{"compound": "LiAlS2", "space_group": "I-42d", "method": "PBE", "unit cell volume (16 atoms) [Å³]": 322.4}
{"compound": "cobalt aluminide", "space_group": "P3m1", "method": "EAM (force field)", "unit cell volume [Å³]": 73.16, "number of formula units Z": 3}
{"compound": "Li3TeI", "space_group": "P21/m", "method": "r2SCAN+rVV10", "unit cell volume (Z = 2) [Å³]": 270.0, "volume per atom [Å³]": 27.00}
{"compound": "HfSiTe", "space_group": "P4/nmm", "method": "PBE+D3(BJ)", "unit cell volume (Z = 2) [Å³]": 124.5}
{"compound": "In4Se5S", "space_group": "I-4m2", "method": "r2SCAN+rVV10", "unit cell volume [Å³]": 2150, "number of formula units Z": 8, "volume per atom [Å³]": 26.88}
{"compound": "Al4NPAs2", "space_group": "Pm", "method": "MACE-MPA-0 (machine-learned potential)", "unit cell volume [Å³]": 150.9, "number of atoms in the cell": 8}
{"compound": "Rb2MgCdF6", "space_group": "Fm-3m", "method": "r2SCAN", "unit cell volume [Å³]": 603.1, "number of atoms in the cell": 40}
{"compound": "NaSbOCl4", "space_group": "C2/m", "method": "rVV10", "unit cell volume [Å³]": 319.1, "number of formula units Z": 2}
{"compound": "YbPtGe", "space_group": "Pnma", "method": "r2SCAN+D3(BJ)-ATM", "unit cell volume [Å³]": 226.9, "number of formula units Z": 4}
{"compound": "V2Se5", "space_group": "I4/mmm", "method": "PET-OMat-S (machine-learned potential)", "unit cell volume (Z = 2) [Å³]": 495.1}
{"compound": "Ca2LaCu2Ge2", "space_group": "R-3m", "method": "r2SCAN+rVV10", "unit cell volume (hexagonal axes, Z = 3) [Å³]": 529.8}
{"compound": "CdZnSiO4", "space_group": "Pmc2_1", "method": "CHGNet 0.3.0 (machine-learned potential)", "unit cell volume [Å³]": 144.3, "number of formula units Z": 2}
{"compound": "ScPd6In2", "space_group": "P-62m", "method": "r2SCAN-L", "unit cell volume [Å³]": 153.0, "number of atoms in the cell": 9}
{"compound": "Ti2Ni7", "space_group": "Fmmm", "method": "r2SCAN+rVV10", "unit cell volume (36 atoms) [Å³]": 413.6}
{"compound": "Sc3VO4Br4", "space_group": "Fmm2", "method": "HSE06+D3(BJ)", "unit cell volume [Å³]": 914.4, "number of atoms in the cell": 48, "volume per atom [Å³]": 19.05}
{"compound": "PdTl2Cl6", "space_group": "Fm-3m", "method": "HSE06", "unit cell volume [Å³]": 991.5, "number of atoms in the cell": 36}
{"compound": "KBiTe2", "space_group": "R-3m", "method": "r2SCAN", "unit cell volume (hexagonal axes, 12 atoms) [Å³]": 446.9}
{"compound": "MgZnRh4O8", "space_group": "F-43m", "method": "SevenNet-0+D3(BJ) (machine-learned potential)", "unit cell volume [Å³]": 635.0, "number of formula units Z": 4}
{"compound": "CaZnO2", "space_group": "P-4m2", "method": "PBEsol", "unit cell volume [Å³]": 51.62, "number of atoms in the cell": 4}
{"compound": "NbVAl", "space_group": "Imma", "method": "SevenNet-0 (machine-learned potential)", "remark": "doubtful: it relaxed to a cell whose proportions differ from the given one's by over 8%", "unit cell volume (Z = 4) [Å³]": 190.8, "volume per atom [Å³]": 15.90}
{"compound": "CsMgFeSe2S", "space_group": "Cmcm", "method": "r2SCAN+rVV10", "unit cell volume (24 atoms) [Å³]": 633.1}
{"compound": "TiHfCAs", "space_group": "P-6m2", "method": "PET-OMat-S (machine-learned potential)", "unit cell volume (Z = 2) [Å³]": 117.3}
{"compound": "InGa3N4", "space_group": "Pmm2", "method": "LDA", "unit cell volume [Å³]": 97.13, "number of atoms in the cell": 8}
{"compound": "Ba2SrCa", "space_group": "P4mm", "method": "OFR2", "unit cell volume [Å³]": 216.9, "number of atoms in the cell": 4}